{"compound": "CaZn", "space_group": "R-3m", "method": "DFT (LDA)", "near-Fermi-level density of states (DOS, window half-width ≈ 0.2 eV) [states/eV per atom]": 0.790, "mean magnitude of the group velocity on the Fermi surface [10⁵ m/s]": 4.638}
{"compound": "Lu2PoO2", "space_group": "I4/mmm", "method": "DFT-r2SCAN", "m_n* parallel to the (001) plane [m_0]": 0.68}
{"compound": "Fe1 La1 O6 Sn1 Zn1", "space_group": "Pc", "method": "r2SCAN+U", "net spin moment [μB per atom]": 0.0}
{"compound": "Ir4 Pd1 Y5", "space_group": "P4/mmm", "method": "DFT-r2SCAN", "real part of the dielectric function at 633 nm": -8.6, "imaginary part of the dielectric constant at a wavelength of 633 nm": 10}
{"compound": "Cl8 K1 Pb2 Sb1", "space_group": "P2/m", "method": "r2SCAN+rVV10", "energy separation between the two highest valence bands [eV]": 1.05}
{"compound": "Br2 Cs5 S4 Ta1", "space_group": "Amm2", "method": "r2SCAN+rVV10", "magnitude of C_Q(Br) [MHz]": 28.9, "highest zero-field quadrupole resonance frequency of the Br nuclei [MHz]": 14.7}
{"compound": "AsSe2", "space_group": "C2", "method": "HSE06 + spin-orbit coupling", "thermopower S (undoped, T = 900 K) [uV/K]": 242}
{"compound": "Ag2HgGeS4", "space_group": "Pc", "system": "temperature: 300", "method": "DFT-HSE06", "κ_ph at 300 K along the most thermally conductive direction, from the BTE at the HSE06 level [W/m·K]": 0.55, "average isotopically pure lattice thermal conductivity at 300 K (BTE, HSE06) [W/m·K]": 0.53, "four-phonon scattering fraction for heat-carrying phonons at 300 K (BTE, HSE06) [%]": 25.6, "cutoff MFP giving half of the total lattice thermal conductivity at 300 K by the BTE with the HSE06 hybrid functional [nm]": 45.5, "HSE06 lattice thermal conductivity in the a direction at 300 K from the phonon BTE [W/m·K]": 0.55, "lattice thermal conductivity along the b axis at 300 K from the Boltzmann transport equation with HSE06 [W/m·K]": 0.51}
{"compound": "NaOsSiO5", "space_group": "C2/c", "method": "DFT-r2SCAN", "max. atomic moment [μB]": 1.11, "magnetisation μ_0M [T]": 0.00, "energy gain of the FM state over the most stable alternative spin configuration [meV per magnetic atom]": -222}
{"compound": "As3 La8 Se5", "space_group": "R-3m", "method": "r2SCAN+rVV10", "unscreened intraband plasma energy [eV]": 4.13, "lowest bare plasma energy over all polarisations [eV]": 4.00, "lowest plasmon energy [eV]": 1.61, "spectral width of the transmission window above the plasmon [eV]": 0.12, "solar absorptivity of the opaque material [%]": 55, "luminous transmittance of a 10 nm thick film [%]": 72}
{"compound": "Bi3 Mn1 Se6", "space_group": "R3", "method": "r2SCAN+rVV10", "logarithmic derivative of the magnetic moment with respect to volume": 0.58, "bulk modulus [GPa]": 54.4}
{"compound": "Al1 Pd2 Sn1", "space_group": "P2_1/c", "system": "under uniaxial strain of -1.6% in the [001] direction", "method": "DFT-r2SCAN", "near-Fermi-level density of states (DOS, window half-width ≈ 0.4 eV) [states/eV per atom]": 0.260, "strain energy per atom [meV per atom]": 1.550, "uniaxial normal stress (compression negative) [GPa]": -1.766}
{"compound": "Ru", "system": "+3% [0001] uniaxial strain, lateral dimensions fixed", "method": "DFT (LDA)", "remark": "doubtful", "strain energy per atom [meV per atom]": 25.09}
{"compound": "tetragonal AgLaOS(001) on tetragonal BaTiO3(100), coincidence cell 2", "method": "r2SCAN+rVV10", "work of separation [J/m2]": 1.30, "shortest nearest-neighbour distance across the interface [Å]": 2.21, "interfacial dipole shift [eV]": 2.06}
{"compound": "C5 Sn3 Ti2", "space_group": "P3m1", "method": "DFT-PBEsol", "static dielectric constant": 21}
{"compound": "Mn9 O32 P8", "space_group": "P-1", "method": "r2SCAN+U", "convex hull distance ΔE_hull [meV per atom]": 62, "density [g/cm3]": 3.30}
{"compound": "F8 Ga1 Zn2", "space_group": "P-1", "method": "r2SCAN+rVV10", "logarithmic derivative of the magnetic moment with respect to volume": 0.01, "bulk modulus [GPa]": 36.8}
{"compound": "T-YTaO4", "space_group": "I4_1/a", "system": "conduction electrons", "method": "HSE06 + spin-orbit coupling", "S at carrier concentration 1e+18 cm⁻³ and T = 900 K [uV/K]": -809, "S at carrier concentration 1e+19 cm⁻³ and T = 900 K [uV/K]": -611, "S at carrier concentration 1e+20 cm⁻³ and T = 900 K [uV/K]": -412, "S at carrier concentration 1e+21 cm⁻³ and T = 900 K [uV/K]": -214}
{"compound": "Al1 N1", "system": "substitutional Si impurity at the Al site complexed with a substitutional Ge impurity at the Al site (Si_Al–Ge_Al)", "method": "DFT-r2SCAN", "metastable trap level E_t − E_v (+2/+1) [eV]": 3.73, "metastable trap level E_t − E_v (+1/0) [eV]": 3.22, "metastable trap level E_t − E_v (0/-1) [eV]": 4.80, "metastable trap level E_t − E_v (-1/-2) [eV]": 4.81}
{"compound": "Cu2 Ge1 O3", "space_group": "Cc", "system": "conduction electrons", "method": "HSE06 + spin-orbit coupling", "S at carrier concentration 1e+18 cm⁻³ and T = 900 K [uV/K]": -562, "S at carrier concentration 1e+19 cm⁻³ and T = 900 K [uV/K]": -365, "S at carrier concentration 1e+20 cm⁻³ and T = 900 K [uV/K]": -179}
{"compound": "Bi2 Mg1 S4", "space_group": "Fd-3m", "method": "G0W0 from r2SCAN", "offset of the lowest direct bandgap above the fundamental bandgap in one-shot GW before excitonic corrections [eV]": 0.42}
{"compound": "Ag2 Ba1 Br8 Mn1", "space_group": "P-1", "method": "r2SCAN+U+rVV10", "convex hull distance ΔE_hull [meV per atom]": 63, "density [g/cm3]": 4.85}
{"compound": "Pd", "space_group": "Fm-3m", "system": "element: N", "method": "DFT-r2SCAN", "average binding energy of interstitial N [eV]": -1.82, "volume expansion upon N insertion [%]": 60.0, "energy of the N-filled structure relative to competing phases [meV per atom]": 916, "abs(ΔV)/number of N atoms inserted [Å³]": 8.99}
{"compound": "ordered K0.5Na2.5As", "space_group": "Immm", "method": "MACE-MPA-0 (machine-learned potential)", "min. optical phonon freq. at Γ (imag. as negative) [cm-1]": 51.74}